Computed values

ZnInGaTe₄ (space group I-4, tetragonal), conduction-band electrons by HSE06+SOC → Seebeck coefficient at 300 K (doping 1e+18 per cm³) -440 μV/K, Seebeck coefficient at 300 K (doping 1e+19 per cm³) -249 μV/K, Seebeck coefficient at 300 K (doping 1e+20 per cm³) -96 μV/K, Seebeck coefficient at 300 K (doping 1e+21 per cm³) -37 μV/K